rhombohedral In$_4$HgP$_4$S (R3m); HSE; total spin moment per formula unit 0.00 μB
orthorhombic TiO$_7$N$_2$ (I2$_1$2$_1$2$_1$); r²SCAN+U+rVV10; total spin moment per formula unit 0.00 μB
cubic Cr$_3$B$_7$O$_{13}$Br (F$\bar{4}$3c); r²SCAN+U; total spin moment per formula unit 0.00 μB
MoSi2-type CuHf$_2$ (I4/mmm); GGA-PBE; total spin moment per formula unit 0.00 μB
AgH$_2$LiO$_8$Si$_2$Zn$_2$ (P1, #1); r²SCAN+D4; total spin moment per formula unit 0.00 μB
tetragonal Cu$_3$AgRh$_2$ (P4/mmm); HSE (remark: another spin order may be lower); total spin moment per formula unit 2.37 μB
tetragonal HgCuAgGeTe$_4$ (I$\bar{4}$); r²SCAN; total spin moment per formula unit 0.00 μB
cubic Ni$_3$Pu (Pm$\bar{3}$m); HSE12s (remark: doubtful; another spin order may be lower); total spin moment per formula unit 4.73 μB
monoclinic Ni$_2$NaO$_3$ (P2/m); r²SCAN+U (remark: the magnetic order is undecided); total spin moment per formula unit 0.00 μB
CsAlS2 (P-43m); r²SCAN; total spin moment per formula unit 0.00 μB
hexagonal Ru$_2$BaO$_6$ (P6$_3$/mcm); r²SCAN; total spin moment per formula unit 0.00 μB
monoclinic Ga$_2$FeMnF$_{10}$ (C2/m); GGA-PBEsol (remark: another spin order may be lower); total spin moment per formula unit 9.00 μB
tetragonal AlGa$_{24}$Co$_{11}$ (I4/mmm); r²SCAN (remark: the magnetic order is undecided); total spin moment per formula unit 3.17 μB
trigonal LaCa$_6$N$_2$ (P$\bar{3}$m1); vdW-DF-cx; total spin moment per formula unit 0.00 μB
tetragonal Al$_7$Au$_2$Mo (I4/mmm); r²SCAN; total spin moment per formula unit 0.00 μB
tetragonal AlGaCo$_2$ (P4/mmm); r²SCAN; total spin moment per formula unit 0.00 μB